Formula	Symmetry	Case	Functional	Result	observed
Cu3Cr	Pmmn	-	PBEsol	magnetic moment 0.0 μB per atom	-
Ti2Hf3Se9Te	P3m1	at 1.5 GPa	rev-vdW-DF2	change in volume -4.350 %	-
TaCuZn2	P4mm	-	PBEsol	elastic constant C13 120.5 GPa; elastic constant C33 168.9 GPa; elastic constant C44 106.2 GPa; Drude plasma energy (mean over directions) 6.112 eV; Drude plasma energy (in the basal plane) 6.653 eV; Drude plasma energy (along c) 4.854 eV	-
TlSe-type TlS	-	-	BLYP	calculated band gap 0.9 eV	band gap = 0.9 eV